Computed values

## ordered CuInS0.5Te0.5Se (space group C2, #5)
r2SCAN meta-GGA results
mean Se–neighbor distance (4 nearest neighbors): 2.538 Å
mean Te–neighbor distance (4 nearest neighbors): 2.685 Å